{"compound": "Li3In2", "space_group": "R-3m", "method": "r2SCAN meta-GGA", "volume of the unit cell (hexagonal axes, 15 atoms) [Å³]": 284.2}
{"compound": "Li5Cu5Zn6Ga4", "space_group": "I-4", "method": "r2SCAN meta-GGA", "cell volume (Z = 2) [Å³]": 528.4}
{"compound": "SrNi2Ge", "space_group": "P63/mmc", "method": "r2SCAN meta-GGA", "unit-cell volume (8 atoms) [Å³]": 152.2}
{"compound": "BaNb4O5F", "space_group": "P4/mmm", "method": "r2SCAN meta-GGA", "volume of the conventional unit cell (Z = 1) [Å³]": 146.6, "volume per atom [Å³]": 13.33}